Computed values

Calculations on B32 NaIn with r2SCAN + SOC (remark: The undoped crystal's own electrons and holes change the coefficient by 10 μV/K or more up to 10²¹ per cm³ at 300 K, up to 10²¹ at 600 K and up to 10²¹ at 900 K, and the second set's often at heavier doping and lower temperature too. Those values, of which some even have their sign reversed, hang on the overlap, and on giving electrons and holes the same relaxation time. r2SCAN can close a real gap. HSE06 gives these bands no gap) yield an undoped Seebeck coefficient at room temperature in the density-of-states scattering model of 10 uV/K, an undoped Seebeck coefficient at 600 K in the density-of-states scattering model of 17 uV/K and an undoped Seebeck coefficient at 900 K in the density-of-states scattering model of 18 uV/K.